YBiO3 in P4/nmm (bands: hse06, direction: fastest, kelvin: 300, field: 300, length: 50) was studied in ensemble Monte Carlo (on r2SCAN's valleys corrected by HSE06) (remark: with imaginary phonons left out), where its average electron velocity over the first 50 nm at 300 kV/cm equals 2.27 10⁷ cm/s and its Monte Carlo electron mobility along the field equals 240 cm² V⁻¹ s⁻¹.